At the DFT-r2SCAN level, Fe3Pd8 (#139) shows a width of the hyperbolic range of photon energy of 0.00 eV, a chroma C* of 3, a lightness L* of 85, a redness a* of 0.00, a yellowness b* of 3 and a least plasma energy over polarisations of 4.96 eV.